RaNi4O8 (R-3m); r2SCAN+U shifted to the HSE06 gap; long-wavelength index of refraction: 2.40; high-frequency relative permittivity: 5.74; 589 nm refractive index: 2.71; long-wavelength Δn: 0.425; birefringence Δn at 589 nm: 0.637; lowest photon energy with direct absorption coefficient α_dir ≥ 1 μm⁻¹: 1.87 eV